DFT results

Q: What does DFT (r2SCAN) give for Zr5Sn4N3 [P-3m1]?
A: The conventional cell volume is 211.4 Å³ and the number of formula units Z is 1.

Q: What does MACE-MPA-0 (machine-learned potential) give for Pb4Sn3Se7 [R3m]?
A: The conventional cell volume (hexagonal axes, Z = 3) is 1222 Å³.

Task: estimate the DFT (r2SCAN) result for Pd15Se2 [Cmmm].
Answer: conventional cell volume 1070 Å³, number of atoms in the cell 68 and volume per atom 15.74 Å³

Task: estimate the DFT (r2SCAN) result for Ti4Ta4W3 [C2/m].
Answer: conventional cell volume (22 atoms) 373.3 Å³ and volume per atom 16.97 Å³

Task: estimate the MACE-MPA-0+D3(BJ) (machine-learned potential) result for cubic boron arsenide [F-43m].
Answer: conventional cell volume (Z = 4) 108.7 Å³ and volume per atom 13.58 Å³

Task: estimate the DFT-PBEsol result for Lu4PAsSb2 [P2/m].
Answer: conventional cell volume (8 atoms) 191.5 Å³

Q: What does PET-OMAD-S (machine-learned potential) give for Mg4In4Al [Cm]?
A: The conventional cell volume is 399.8 Å³ and the number of formula units Z is 2.

Q: What does r2SCAN+U+rVV10 give for MgCo2Si4O10F2 [P-1]?
A: The conventional cell volume (Z = 1) is 223.8 Å³.

Task: estimate the PET-OMat-S (machine-learned potential) result for NiTi2S4 [C2/m].
Answer: conventional cell volume 224.4 Å³ and number of atoms in the cell 14

Q: What does PET-OMAD-S (machine-learned potential) give for Ca2WSeO8 [I-4]?
A: The conventional cell volume is 301.2 Å³, the number of formula units Z is 2 and the volume per atom is 12.55 Å³.

Task: estimate the DFT (LDA) result for As2SSe2 [R-3m].
Answer: conventional cell volume (hexagonal axes) 312.5 Å³ and number of formula units Z 3

Q: What does DFT (r2SCAN) give for In3PAs2 [Cmc2_1]?
A: The conventional cell volume (Z = 4) is 660.8 Å³.

Q: What does DFT-PBE give for zircon-type lutetium orthovanadate?
A: The conventional cell volume is 316.2 Å³ and the number of formula units Z is 4.

Task: estimate the DFT-PBEsol result for Li2TaNbO6 [R3].
Answer: conventional cell volume (hexagonal axes) 317.9 Å³ and number of formula units Z 3

Task: estimate the r2SCAN+U result for FeAsO4 [C2221].
Answer: conventional cell volume 385.9 Å³, number of formula units Z 4 and volume per atom 16.08 Å³

Task: estimate the MS2 result for Cs2Sb [Pnma].
Answer: conventional cell volume 1184 Å³ and number of atoms in the cell 24